Calculated properties

crystal  symmetry  functional  result
W4Ru3Ir  No. 42  SG4  conventional cell volume (Z = 4) 467.8 Å³
SrHfZr2N4  No. 166  r2SCAN  conventional cell volume (hexagonal axes) 313.9 Å³; number of atoms in the cell 24; volume per atom 13.08 Å³
indium monochloride (InCl)  No. 225  PBE  conventional cell volume (8 atoms) 270.5 Å³
Cu4In3AlO8  No. 10  PET-OMat-S (machine-learned potential)  conventional cell volume 210.8 Å³; number of formula units Z 1